Calculated properties

When Ag2SiSnTe4 (Fmm2) is calculated with r2SCAN+rVV10 shifted to the HSE06 gap, the calculated E_onset − E_g is 0.70 eV, the photon energy hν at the 10 per micron onset of direct absorption is 1.53 eV, the direct optical absorption coefficient α at λ = 589 nm is 25 per μm and the ideal solar cell efficiency η (thickness L = 0.5 μm, direct absorption) is 13.6 %.